First-principles data

Within r²SCAN, Ta$_{3}$Mo$_{2}$Ir (Cmmm) is found to have a shear modulus of 117 GPa, a Young's modulus of 305 GPa, a Poisson ratio of 0.30, a density of 15.6 g/cm³, a hydrostatic bulk modulus of 260 GPa and a universal anisotropy index of 0.21.
Sc$_{2}$MoO$_{5}$ (C2/m) was studied in r²SCAN, where its density equals 4.80 g/cm³, its energy above competing phases equals 44 meV/atom and its cohesive energy equals 6.64 eV/atom.
Within r²SCAN, La$_{4}$PdS$_{7}$ (C2/m) is found to have an elastic constant (C46) of -10.0 GPa.
A neutral vacant Ge site in GeS$_{2}$ (P4$_{2}$/nmc) (Ge-rich conditions) was studied in r2SCAN+rVV10, where its change of net moment equals 0.0 μB.
Within r²SCAN, MgYCuAsP (P3m1) (1 + 1 superlattice) is found to have a density of 4.775 g/cm³, a mean distance to the nearest neighbour of 2.583 Å, a lattice constant a of 4.107 Å, a lattice constant c of 6.730 Å, a mean distance from P to its 7 nearest neighbours of 2.716 Å and a mean distance from As to its 7 nearest neighbours of 2.656 Å.
Within r²SCAN, Mg8Rh4B (Fd-3m) is found to have a states at the Fermi level per eV per atom of its element (Rh 4d) of 0.38 and a states at the Fermi level per eV per atom of its element (B 2p) of 0.44.
Within HSE, TaMnRuGe (F$\bar{4}$3m) is found to have an electronic permittivity of 19.7, a refractive index of 4.44, a birefringence of 0.000, a reflectance below the gap of 0.400 and an electronic polarisability of 11.3 Å³ per formula unit.
Within r²SCAN, CrFeRh$_{14}$ (P4/mmm) is found to have a site moments (Cr) of 2.63 μB.
Electron transport in cation-ordered rock-salt Li$_{3}$NbO$_{4}$ was studied in r2SCAN with spin–orbit coupling, where its Seebeck coefficient at 600 K (doping 1e+18 per cm³) equals -721 μV/K, its Seebeck coefficient at 600 K (doping 1e+19 per cm³) equals -522 μV/K, its Seebeck coefficient at 600 K (doping 1e+20 per cm³) equals -326 μV/K and its Seebeck coefficient at 600 K (doping 1e+21 per cm³) equals -138 μV/K.
The (001) surface of Gd2IrO6 (P212121) (ending in O over O, O and Ir) was studied in r²SCAN, where its calculated gap at face equals 0.34 eV.
Sr$_{3}$CaMgIn$_{3}$ (R3m) was studied in mBEEF (remark: doubtful: it includes the strain energy of another functional's geometry), where its energy of mixing from Sr4MgIn3 and Ca4MgIn3 in the R-3m structure equals 10.30 meV/atom.
Within HSE, Cs$_{3}$Li$_{2}$I$_{5}$ (Imm2) is found to have a calculated least direct gap of 4.78 eV, a calculated band gap with spin-orbit coupling of 4.55 eV and a calculated least direct gap with spin-orbit coupling of 4.55 eV.
Ni7Ga3 (C2/m) was studied in r²SCAN, where its elastic constant (C11) equals 322 GPa, its elastic constant (C12) equals 161 GPa, its elastic constant (C13) equals 111 GPa, its elastic constant (C22) equals 271 GPa, its elastic constant (C23) equals 162 GPa and its elastic constant (C33) equals 307 GPa.
CaZn$_{2}$As$_{2}$ (P$\bar{3}$m1) (evaluated at temperature T = 300 K) was studied in r²SCAN, where its lattice thermal conductivity within one 100 nm grain (a) equals 3.7 W/(m K), its lattice thermal conductivity within one 100 nm grain (b) equals 3.7 W/(m K) and its lattice thermal conductivity within one 100 nm grain (c) equals 2.0 W/(m K).
UAg₂KCl₈ (#2) was studied in r2SCAN+U, where its formation energy equals -1.48 eV per atom.
An O substitutional on Sb in B3 AlSb (optimal growth conditions for forming the defect) was studied in r2SCAN+rVV10 with HSE06 band edges (remark: further charges may be stable), where its formation energy with Fermi level at valence band top (charge +1) equals 2.96 eV, its formation energy with Fermi level at valence band top (charge 0) equals 3.59 eV and its formation energy with Fermi level at valence band top (charge -1) equals 4.22 eV.
Within r2SCAN+U, Li$_{4}$FeVTe$_{2}$O$_{12}$ (P1) is found to have a mean Bader basin volume (Li) of 2.9 Å³, a mean Bader basin volume (Fe) of 7.5 Å³, a mean Bader basin volume (V) of 6.4 Å³, a mean Bader basin volume (Te) of 8.7 Å³ and a mean Bader basin volume (O) of 12.8 Å³.
Within r2SCAN+rVV10 shifted to the HSE06 gap, Fr$_{2}$AuCl$_{4}$ (P4/mmm) is found to have a calculated onset above band gap of 0.02 eV, an onset of direct absorption at 10 per μm of 1.82 eV, a direct absorption at 589 nm of 0.00 per μm and an efficiency of an ideal solar cell 0.5 μm thick by direct absorption of 4.4 %.
Within r2SCAN+U, Y$_{2}$CrSbO$_{7}$ (Imma) is found to have a calculated band gap of 2.23 eV.
Electron transport in Zn$_{4}$B$_{6}$O$_{12}$Te (I$\bar{4}$3m) was studied in HSE06 with spin–orbit coupling, where its Seebeck coefficient at 900 K (doping 1e+18 per cm³) equals -532 μV/K, its Seebeck coefficient at 900 K (doping 1e+19 per cm³) equals -335 μV/K and its Seebeck coefficient at 900 K (doping 1e+20 per cm³) equals -154 μV/K.
Within r2SCAN+rVV10 with HSE06 band edges, a film of Hf$_{5}$Ge$_{3}$(10$\bar{1}$0) (P6$_{3}$/mcm) on Ca$_{2}$SnO$_{4}$(010) (Pbam) (remark: this method failed a lab check: a barrier's change between two metals on one substrate) is found to have an electron barrier of 0.254 eV and a hole barrier of 4.22 eV.
KLiYF$_{5}$ (P2$_{1}$/c) was studied in HSE, where its calculated least direct gap equals 9.58 eV and its calculated band gap with spin-orbit coupling equals 9.56 eV.
Gd$_{2}$TiO$_{5}$ (P2$_{1}$/c) was studied in r²SCAN, where its largest spin moment within a sphere equals 6.85 μB and its best other order less best altermagnet equals -0.4 meV per magnetic atom.
Within r²SCAN, weberite Sr$_{2}$Sb$_{2}$O$_{7}$ (remark: without LO-TO splitting) is found to have a highest zone-center phonon of 776 cm⁻¹.